LaScTe2 [R3m]
functional: r2SCAN+rVV10
density of states at the Fermi level: 0.44 per eV per atom